## CrNi5Sb [#123]
r2SCAN results
remark: metallic, and in good metals electrons carry most of the heat
B/G: 2.43
vl: 5.50 km s⁻¹
speed of sound (transverse waves): 2.83 km s⁻¹
average sound velocity: 3.17 km s⁻¹
TD: 403 K
amorphous limit of the lattice thermal conductivity: 1.1 W/mK

## HfSi(001) [Pnma]/Ca3AsN(110) [Pnma] interface
r2SCAN+rVV10 with HSE06 band edges results
remark: this method failed a lab check: a barrier's change between two metals on one substrate
n-type Schottky barrier: 1.15 eV
p-type Schottky barrier: 0.48 eV

## CuAu9In2 [#123]
r2SCAN results
B0: 135 GPa

## Nb6Mo5Co [#71]
r2SCAN results
4d-projected electron count per Nb site in the occupied bands: 4.2
occupied Nb 4d band center relative to the Fermi level: -2.27 eV
4d-projected electron count per Mo site in the occupied bands: 5.3
occupied Mo 4d band center relative to the Fermi level: -2.12 eV
3d-projected electron count per Co site in the occupied bands: 7.7
occupied Co 3d band center relative to the Fermi level: -2.36 eV

## YMg(111) [Pm-3m] on top of SrZn2P2(0001) [P-3m1]
r2SCAN+rVV10 results
remark: this method failed a lab check: work of separation
interfacial work of separation: 2.19 J/m2

## Bi4MgO8 [P1]
r2SCAN results
n-type DOS effective mass: 2.0 mₑ
effective density of states in the conduction band at room temperature: 6.9e+19 cm⁻³
energy difference between the first and second conduction bands: 1.55 eV
effective hole mass: 1.1 mₑ
density of states effective mass of holes: 2.8 mₑ
effective DOS Nv (T = 300 K): 1.2e+20 cm⁻³

## Pb2MnAlO2(BO3)2 [P21/c]
r2SCAN+U results
Mn atomic magnetic moment μ(Mn): 3.30 μ_B

## Y3Hf3CoTe2 [P-62m]
r2SCAN results
volume-normalized absorption cross section of a small nanosphere in water (400–700 nm): 14 μm²/μm³
volume-normalized absorption cross section of a small nanosphere in water (700–1350 nm): 6.3 μm²/μm³

## Al5SbAs4 [#82]
r2SCAN+rVV10 results
formation energy from the elements: -0.52 eV/atom

## Ca2ScIn3 [Cmmm]
r2SCAN results
minimum scandium–indium bond distance d_min: 3.10 angstrom
minimum calcium–indium bond distance d_min: 3.16 angstrom

## NbMo2C2 [#166]
PBEsol results
density of states within about 0.2 eV of the Fermi energy: 0.505 states/eV per atom
shear modulus (VRH average): 133.6 GPa
Young's modulus (Voigt–Reuss–Hill average): 348.5 GPa
elastic stiffness coefficient c11: 529.2 GPa
elastic stiffness coefficient c12: 164.5 GPa
elastic stiffness coefficient c13: 197.7 GPa

## MoO2(010) [P2_1/c] on top of TiSb2(110) [I4/mcm]
r2SCAN+rVV10 results
interfacial work of separation: 2.36 J/m2
minimum distance across the interface d_min: 2.08 angstrom
contact potential across the interface: 1.43 eV

## BaMg2Ag3 [#63]
r2SCAN results
Ba 5d projected DOS at the Fermi level (states/eV per Ba atom): 0.96
Ag 4d projected DOS at the Fermi level (states/eV per Ag atom): 0.029

## HgMn4Cl8 [C2/m]
r2SCAN+U results
electron effective mass: 2.50 mₑ

## SrZn(AsO4)(OH) [P212121]
HSE06 results
calculated minimum direct energy gap: 4.87 eV
calculated band gap with SOC: 4.87 eV

## TlS3Br [#2]
r2SCAN+rVV10 results
Vzz(Tl): 2.50 ×10²¹ V/m²
quadrupole asymmetry parameter for thallium: 0.76
Vzz(Br): -1.21 ×10²¹ V/m²
quadrupole asymmetry parameter for bromine: 0.72
magnitude of the Br quadrupole coupling constant: 9.01 MHz
position of the highest-frequency peak in the bromine NQR spectrum: 4.87 MHz

## Sr2MoO5 [#1], electron carriers
HSE06 with spin–orbit coupling results
thermopower S with 1e+18 carriers/cm³ at room temperature: -705 μV/K
thermopower S with 1e+19 carriers/cm³ at room temperature: -507 μV/K
thermopower S with 1e+20 carriers/cm³ at room temperature: -310 μV/K
thermopower S with 1e+21 carriers/cm³ at room temperature: -124 μV/K

## hafnium zirconium lutetium titanium oxide glass (Zr/(Hf+Zr+Lu+Ti) = 0.29, Lu/(Hf+Zr+Lu+Ti) = 0.12, Ti/(Hf+Zr+Lu+Ti) = 0.08)
r2SCAN+rVV10 results
remark: a learned potential made the glass
specific heat capacity in the harmonic approximation at 100 K: 0.131 kJ/(kg K)
specific heat capacity in the harmonic approximation at 150 K: 0.199 kJ/(kg K)
specific heat capacity in the harmonic approximation at 200 K: 0.253 kJ/(kg K)
specific heat capacity in the harmonic approximation at 250 K: 0.293 kJ/(kg K)
specific heat capacity in the harmonic approximation at room temperature: 0.322 kJ/(kg K)
specific heat capacity in the harmonic approximation at 400 K: 0.359 kJ/(kg K)

## Ag2NCl3 [#12]
r2SCAN+rVV10 shifted to the HSE06 gap results
n∞: 4.09
optical permittivity ε_opt: 16.7
long-wavelength birefringence: 3.528
Δn(589 nm): 1.701
direct-transition absorption onset at α = 1 × 10⁴ cm⁻¹: 0.57 eV
calculated absorption onset relative to the band gap: 0.13 eV

## SrPdCuSi2 [#119]
r2SCAN results
Vzz(Sr): -0.01 ×10²¹ V/m²
Vzz(Pd): 2.38 ×10²¹ V/m²
quadrupole asymmetry parameter for palladium: 0.00
magnitude of the Pd quadrupole coupling constant: 37.9 MHz
position of the highest-frequency peak in the palladium NQR spectrum: 11.4 MHz
Vzz(Cu): 0.71 ×10²¹ V/m²

## Zn4Se3S [#160], nitrogen substitutional on selenium (N_Se), Wyck. 3a, frac. coords. 0 0 0.56
r2SCAN with HSE06 band edges results
ε(-/0) − Ev: 0.11 eV
Ec − ε(-/0): 2.36 eV

## Sr2Ni2Ru2Si3Ge [C2], +1.5% biaxial strain in the (001) plane
r2SCAN results
lowest optical phonon frequency at Γ (imaginary shown as negative): 113.1 1/cm

## NaUP3O11 [#14]
r2SCAN results
average Bader volume of Na: 9.3 Å3
average Bader volume of U: 14.5 Å3
average Bader volume of P: 2.9 Å3
average Bader volume of O: 17.0 Å3

## BaCoF4 [I4/mcm]
r2SCAN+U results
minimum cobalt–fluorine bond distance d_min: 1.95 angstrom
minimum barium–fluorine bond distance d_min: 2.66 angstrom